Crystal  Symmetry  System  Theory  Remark  Result
Co4CuAg5Al4  P-1  -  MACE-MPA-0 (machine-learned potential)  doubtful: the cell and its end members may not have kept one structure  energy of mixing from Co2Ag3Al2 and Co2Cu3Al2 in the C2/m structure 32.11 meV/atom
CrPt9Al2  P4/mmm, No. 123  -  r2SCAN meta-GGA  -  elastic constant (C11) 335 GPa; elastic constant (C12) 200 GPa; elastic constant (C13) 194 GPa; elastic constant (C33) 343 GPa; elastic constant (C44) 109 GPa; elastic constant (C66) 115 GPa
Sr3CaGe2  Ibam  -  r2SCAN meta-GGA  has imaginary modes  most imaginary phonon frequency -24 cm-1; highest phonon frequency 234 cm-1
C12H14O4Zn  Cc  -  r2SCAN+rVV10  -  elastic constant (C46) 3.0 GPa
Cd3HgSSeTe2  Cm  -  GGA-PBEsol  -  bulk modulus 47 GPa
PbO2  Pnma  (100) surface, ending in O over O and Pb  r2SCAN meta-GGA  -  surface energy 0.64 J/m²
InGa2B2Bi5  R3m, No. 160  -  MACE-MPA-0 (machine-learned potential)  -  shear modulus (Hill average) 13.68 GPa; Young's modulus (Hill average) 37.10 GPa; elastic constant C11 55.06 GPa; elastic constant C12 25.77 GPa; elastic constant C13 39.44 GPa; elastic constant C33 91.80 GPa
Zr3Ti3SiAs2  P-62m, No. 189  -  PBEsol+SOC  -  theoretical band gap 0.00 eV
NpBr4Cl2  P-1, No. 2  -  r2SCAN+rVV10  -  mean electron mass 12.00 electron masses
NaTlMnBr6  P312, No. 149  -  r2SCAN+U+rVV10  -  electron density of states mass 0.26 m_e; effective density of conduction states at 300 K 3.4e+18 per cm³; distance to the next conduction band of its spin 0.59 eV; hole mass 1.3 m_e; hole density of states mass 2.6 m_e; effective density of valence states at 300 K 1e+20 per cm³
Cs4Fe3F10  Cmce  -  r2SCAN+U  -  energy above hull 8 meV/atom; density 4.58 g/cm³
beta-LiUO2(AsO4)  -  -  r2SCAN with spin–orbit coupling  -  valence spin splitting 0.00 meV; valence spin splitting coefficient α 0.00 eV Å; conduction spin splitting 0.00 meV; conduction spin splitting coefficient α 0.00 eV Å